Computed values

Au₂PtMgO₄ in P2/m, No. 10 was studied in r2SCAN, where its shear modulus equals 48.5 GPa, its Young's modulus equals 132 GPa, its Poisson ratio equals 0.36, its density equals 11 g/cm³, its hydrostatic bulk modulus equals 143 GPa and its universal anisotropy index equals 1.5. MoPt3 in Pmmn was studied in MACE-MPA-0 (machine-learned potential), where its volume equals 15.3 Å³ per atom. Within r2SCAN+rVV10, SnLa₂Sb₄ in P4̄m2, No. 115 is found to have a mean Bader basin volume (La) of 23.8 Å³, a mean Bader basin volume (Sn) of 32.5 Å³ and a mean Bader basin volume (Sb) of 35.3 Å³. Within r2SCAN, Ni₂CeP₂ in I4/mmm, No. 139 (under biaxial strain of +1.6% in the (100) plane, other dimensions fixed) (remark: doubtful: the average over energy may be far from the value at the Fermi level itself, and can even change the other way) is found to have a density of states within about 0.2 eV of the Fermi level of 1.038 states/eV per atom. GaLa₅Se₈ in I4̄, No. 82 (temperature: 300 K) was studied in r2SCAN+rVV10, where its cubic forces at classical thermal displacements percent of harmonic equals 16, its four phonon percent of heat carrying phonons scattering equals 23 and its tunnelling percent of conductivity equals 33. TiMnIr2 in Fm-3m was studied in r2SCAN, where its permittivity at 633 nm (ε1) equals 22 and its permittivity at 633 nm (ε2) equals 34. Within r2SCAN+rVV10, BC₂₀BrF₁₄ in P1̄, No. 2 is found to have a mean Bader charge (B) of 1.99 e, a mean Bader charge (C) of 0.40 e, a mean Bader charge (Br) of -0.59 e and a mean Bader charge (F) of -0.67 e. Within r2SCAN+rVV10, MnBiSe₂Br in Pnma, No. 62 (temperature: 300 K) is found to have a frequency below which heat is carried in 100 nm grains (50%) of 36 cm-1 and a frequency below which heat is carried in 100 nm grains (90%) of 128 cm-1. Hf₄S₅ in Pmn2₁, No. 31 was studied in r2SCAN+rVV10, where its density equals 8.79 g/cm³, its energy above competing phases equals 27 meV/atom, its cohesive energy equals 6.42 eV/atom and its states at Fermi level equals 0.20 per eV per atom. Within r2SCAN, SnTa₆Sb in Pm3̄, No. 200 (remark: metallic, and in good metals electrons carry most of the heat) is found to have a bulk over shear modulus of 2.71, a longitudinal sound speed of 4.43 km/s, a transverse sound speed of 2.20 km/s, a mean sound speed of 2.47 km/s, a Debye temperature of 279 K and a minimum lattice thermal conductivity of 0.70 W/(m K). Within HSE06, Ti₃Si₄C₇ in R3m, No. 160 ((101̄0) biaxial strain, ε = -2%) is found to have a volume of 11.1 Å³ per atom. Within r2SCAN, Fe₂MnMgC in P4/mmm, No. 123 is found to have an electrons per atom (filled shells, Mn 3d) of 5.7, a band centre from the Fermi level (filled shells, Mn 3d) of -2.81 eV, an electrons per atom (filled shells, Fe 3d) of 6.7, a band centre from the Fermi level (filled shells, Fe 3d) of -2.74 eV, an electrons per atom (filled shells, C 2p) of 3.7 and a band centre from the Fermi level (filled shells, C 2p) of -4.99 eV. CuPSe₃ in P4₂/mnm, No. 136 was studied in r2SCAN, where its volume equals 24.6 Å³ per atom. SnBaS₂ in P2₁/c, No. 14 was studied in r2SCAN+rVV10, where its hole mass (at 15° from a) equals 0.53 m_e, its hole mass (along b) equals 0.56 m_e and its hole mass (at 15° from the normal to the ab plane) equals 0.71 m_e. Ca2Rh3 in Cmce was studied in r2SCAN, where its mean Bader charge (Ca) equals 1.35 e and its mean Bader charge (Rh) equals -0.90 e. LiSc3I8 in R-3m was studied in r2SCAN+rVV10, where its bulk modulus equals 18 GPa. Ba2La2O5 in C2/m was studied in PBEsol, where its electron effective mass equals 0.82 electron masses. Within r2SCAN+rVV10, TiZr₂S₆ in C2/m, No. 12 (temperature: 300 K) is found to have a frequency below which heat is carried in 100 nm grains (50%) of 54 cm-1 and a frequency below which heat is carried in 100 nm grains (90%) of 155 cm-1. Within r2SCAN, C15 W₂Zr is found to have a phonon-limited resistivity at 300 K of 11.0 μΩ cm. Am₅LaN₆ in C2/m, No. 12 was studied in r2SCAN, where its electrons per atom (filled shells, Am 5f) equals 6.3, its band centre from the Fermi level (filled shells, Am 5f) equals -0.74 eV, its electrons per atom (filled shells, N 2p) equals 3.8 and its band centre from the Fermi level (filled shells, N 2p) equals -2.58 eV. Within r2SCAN, In₈NiY₂ in P4/mmm, No. 123 is found to have a plasma energy of 4.9 eV, a root mean square Fermi speed of 0.73 ×10⁶ m/s, a states of both spins at Fermi level of 0.40 per eV per atom, an electron phonon coupling lambda of 0.37, a transport electron phonon coupling of 0.38 and a phonon energy below which half of the transport coupling lies of 12 meV. PaLaPbO₂ in I4mm, No. 107 was studied in r2SCAN, where its field gradient Vzz (Pb) equals -38.3 ×10²¹ V/m², its field gradient's asymmetry (Pb) equals 0.00, its field gradient Vzz (La) equals -4.15 ×10²¹ V/m², its field gradient's asymmetry (La) equals 0.00, its quadrupole coupling size (La) equals 20.7 MHz and its highest NQR line (La) equals 4.43 MHz. Within r2SCAN, ZrHf₂GeO₈ in Cmmm, No. 65 is found to have a transverse speed of sound in a polycrystal of 3.874 km/s and an elastic Debye temperature of 566.0 K. Within r2SCAN, Cd₈S₃SeTe₄ in P3m1, No. 156 is found to have a theoretical smallest direct gap of 0.524 eV.